| compound | symmetry | method | unit-cell volume (10 atoms) [Å³] |
|---|---|---|---|
| RbCaAt3 | P63/mmc | PBEsol | 469.6 |